Simulation summary

r2SCAN+U predicts that MgRhPuO6 in #163 has a field gradient Vzz (O) of -7.49 ×10²¹ V/m², a field gradient's asymmetry (O) of 0.78, a quadrupole coupling size (O) of 4.63 MHz and a highest NQR line (O) of 1.27 MHz.